Computed values

Task: estimate the DFT (r2SCAN) result for HfPdAgZn [F-43m].
Answer: interband ε2 (3 eV) 8.7 and interband ε2 (5 eV) 9.0

Task: estimate the DFT (r2SCAN) result for NbRh [Pmma].
Answer: interband ε2 (0.5 eV) 59, interband ε2 (0.75 eV) 42, interband ε2 (1 eV) 47, interband ε2 (1.25 eV) 42, interband ε2 (1.5 eV) 30 and interband ε2 (2 eV) 26

Q: What does r2SCAN+rVV10 give for K3Sb2 [C2/c]?
A: The interband ε2 (0.5 eV) is 8.0, the interband ε2 (0.75 eV) is 0.96, the interband ε2 (1 eV) is 0.12, the interband ε2 (1.25 eV) is 0.25, the interband ε2 (1.5 eV) is 1.6 and the interband ε2 (2 eV) is 1.5.

Task: estimate the DFT (r2SCAN) result for Sm₂Ir₃Ge₅ [Ibam].
Answer: interband ε2 (0.5 eV) 61, interband ε2 (0.75 eV) 31, interband ε2 (1 eV) 21, interband ε2 (1.25 eV) 20, interband ε2 (1.5 eV) 19 and interband ε2 (2 eV) 14

Q: What does DFT (r2SCAN) give for NbMnFe₄ [F4̄3m]?
A: The interband ε2 (3 eV) is 17 and the interband ε2 (5 eV) is 9.6.

Q: What does r2SCAN+U give for BaLa₃Mn₄O₁₂ [Im3̄m]?
A: The interband ε2 (3 eV) is 0.60 and the interband ε2 (5 eV) is 3.4.

Q: What does r2SCAN+rVV10 give for SnNb4Se8 [C2/m]?
A: The interband ε2 (3 eV) is 13 and the interband ε2 (5 eV) is 12.

Task: estimate the DFT (r2SCAN) result for Sr3Ir2Ga4 [C2/m].
Answer: interband ε2 (3 eV) 9.9 and interband ε2 (5 eV) 4.5

Task: estimate the DFT (r2SCAN) result for Ca₂Mg₃Ga₂ [C2/m].
Answer: interband ε2 (0.5 eV) 68, interband ε2 (0.75 eV) 41, interband ε2 (1 eV) 39, interband ε2 (1.25 eV) 31, interband ε2 (1.5 eV) 26 and interband ε2 (2 eV) 15

Task: estimate the DFT (r2SCAN) result for ScTa₂Ru [Immm].
Answer: interband ε2 (3 eV) 22 and interband ε2 (5 eV) 13

Q: What does DFT (r2SCAN) give for Ir₂B₃ [P6₃/mmc]?
A: The interband ε2 (3 eV) is 11 and the interband ε2 (5 eV) is 13.

Task: estimate the DFT (r2SCAN) result for BaCa2YPd [P4/mmm].
Answer: interband ε2 (3 eV) 3.9 and interband ε2 (5 eV) 3.2

Task: estimate the r2SCAN+rVV10 result for CuPd₅Te₈ [F4̄3m].
Answer: interband ε2 (3 eV) 6.0 and interband ε2 (5 eV) 5.8

Task: estimate the r2SCAN+U result for titanium monoxide [P6̄m2].
Answer: interband ε2 (3 eV) 19 and interband ε2 (5 eV) 2.3

Q: What does DFT (r2SCAN) give for Ti₅MoBi₂ [I4/mmm]?
A: The interband ε2 (0.5 eV) is 44, the interband ε2 (0.75 eV) is 31, the interband ε2 (1 eV) is 30, the interband ε2 (1.25 eV) is 34, the interband ε2 (1.5 eV) is 26 and the interband ε2 (2 eV) is 24.

Task: estimate the DFT (r2SCAN) result for BaNi9As5 [P63/mmc].
Answer: interband ε2 (3 eV) 9.9 and interband ε2 (5 eV) 6.9

Task: estimate the DFT (r2SCAN) result for Zr₅Sn₃Sb [P6₃/mcm].
Answer: interband ε2 (3 eV) 16 and interband ε2 (5 eV) 11

Task: estimate the DFT (r2SCAN) result for ScTiNi₂H₆ [Amm2].
Answer: interband ε2 (0.5 eV) 36, interband ε2 (0.75 eV) 24, interband ε2 (1 eV) 15, interband ε2 (1.25 eV) 13, interband ε2 (1.5 eV) 12 and interband ε2 (2 eV) 11

Task: estimate the DFT (r2SCAN) result for TiCr2Ni9 [P4/mmm].
Answer: interband ε2 (3 eV) 21 and interband ε2 (5 eV) 7.3

Q: What does DFT (r2SCAN) give for Hf₄AlC₂O [P6̄m2]?
A: The interband ε2 (3 eV) is 13 and the interband ε2 (5 eV) is 8.0.

Q: What does DFT (r2SCAN) give for C15 HfZn2 [Fd-3m]?
A: The interband ε2 (0.5 eV) is 47, the interband ε2 (0.75 eV) is 55, the interband ε2 (1 eV) is 48, the interband ε2 (1.25 eV) is 33, the interband ε2 (1.5 eV) is 27 and the interband ε2 (2 eV) is 17.

Q: What does r2SCAN+rVV10 give for Zr₃NbTe₈ [R3̄m]?
A: The interband ε2 (0.5 eV) is 19, the interband ε2 (0.75 eV) is 11, the interband ε2 (1 eV) is 17, the interband ε2 (1.25 eV) is 14, the interband ε2 (1.5 eV) is 11 and the interband ε2 (2 eV) is 4.7.

Q: What does DFT (r2SCAN) give for SrAuIn₄ [Pmma]?
A: The interband ε2 (0.5 eV) is 102, the interband ε2 (0.75 eV) is 75, the interband ε2 (1 eV) is 51, the interband ε2 (1.25 eV) is 38, the interband ε2 (1.5 eV) is 33 and the interband ε2 (2 eV) is 26.

Q: What does r2SCAN+rVV10 give for La2SnBi6 [C2/m]?
A: The interband ε2 (3 eV) is 14 and the interband ε2 (5 eV) is 6.6.